compound, symmetry, theory, thermal pressure at 300 K (a) [MPa/K], thermal pressure at 300 K (b) [MPa/K], thermal pressure at 300 K (c) [MPa/K]
Ca5Ga2N4, Cmce, r2SCAN, 2.5, 2.3, 2.3
majindeite (Mg2Mo3O8), -, r²SCAN+U, 3.2, 3.2, 2.6
TiSi2-type TiGe2, -, r2SCAN, 4.2, 4.1, 5.2
scheelite-type HfGeO4, -, r2SCAN, 3.1, 3.1, 3.4